Simulation summary

Crystal; Space group; Functional; Remark; Result
Pd₆Ca₂B; #225; r2SCAN meta-GGA; metallic, and in good metals electrons carry most of the heat; "electronic thermal conductivity by Wiedemann Franz at 300 K 93 W/(m K); bulk over shear modulus 2.59; longitudinal sound speed 4.73 km/s; transverse sound speed 2.39 km/s; mean sound speed 2.68 km/s; Debye temperature 317 K; minimum lattice thermal conductivity 0.84 W/(m K)"
CrCoTeO₆; #163; r2SCAN+U; -; "field gradient Vzz (Co) 9.11 ×10²¹ V/m²; field gradient's asymmetry (Co) 0.00; quadrupole coupling size (Co) 92.5 MHz; highest NQR line (Co) 19.8 MHz; field gradient Vzz (Cr) 7.07 ×10²¹ V/m²; field gradient's asymmetry (Cr) 0.00"